Computed values

* F6 In2 Zr1 in C2/m: DFT (r2SCAN) unit cell volume 348.5 Å³, number of formula units Z 2
* ZnGeN2 in I-42d: hybrid DFT (HSE06) unit cell volume 181.4 Å³, number of formula units Z 4
* Ba2RhAu in P21/m: DFT (r2SCAN) unit cell volume 245.6 Å³, number of atoms in the cell 8
* Co7 Ti1 in P-6m2: DFT (r2SCAN) (remark: doubtful) unit cell volume (8 atoms) 89.05 Å³
* Sc2 Zn3 Zr1 in P4/mmm: DFT (r2SCAN) unit cell volume (Z = 1) 110.5 Å³, volume per atom 18.42 Å³
* epsilon-InSe in P-6m2: PBE+D3 unit cell volume 238.4 Å³, number of atoms in the cell 8, volume per atom 29.80 Å³
* BaMn2P2 in I4/mmm: r2SCAN+D3 unit cell volume (Z = 2) 208.5 Å³
* F4 N2 O5 S2 in P1: r2SCAN+rVV10 unit cell volume 183.6 Å³, number of formula units Z 1
* Cr1 F6 Sr1 in R-3: r2SCAN+rVV10 unit cell volume (hexagonal axes, 24 atoms) 337.3 Å³, volume per atom 14.05 Å³
* Ag2 Cd1 Se2 Si1 Te2 in C2: r2SCAN+rVV10 unit cell volume (Z = 2) 446.1 Å³
* purple plague (AuAl2) in Fm-3m: SevenNet-l3i5 (machine-learned potential) unit cell volume (12 atoms) 222.9 Å³
* Ta2TcFe in Fm-3m: DFT (PBE) unit cell volume (16 atoms) 245.6 Å³
* Ni2TiAl in Fm-3m: revPBE unit cell volume (Z = 4) 209.0 Å³
* Rh2 Si1 in Pnma: PET-OMATPES (a learned potential that was trained on r2SCAN), at its own relaxed structure and not DFT's unit cell volume (Z = 4) 157.9 Å³
* C8H12Cl2N2O2 in P-1: r2SCAN+rVV10 unit cell volume 494.0 Å³, number of atoms in the cell 52, volume per atom 9.500 Å³
* Al1 In1 N2 in Pna2_1: DFT (r2SCAN) unit cell volume 203.4 Å³, number of formula units Z 4, volume per atom 12.71 Å³